First-principles data

Calculations on K2TaNbO6 [Fm-3m] with GGA-PBE yield a unit cell volume of 520.8 Å³, a number of formula units Z of 4 and a volume per atom of 13.02 Å³.

With MACE-MPA-0 (machine-learned potential), we obtain for Mg3Au2In4 [C2/m] (remark: doubtful: it relaxed to a cell whose proportions differ from the given one's by over 8%) a unit cell volume of 419.5 Å³ and a number of formula units Z of 2.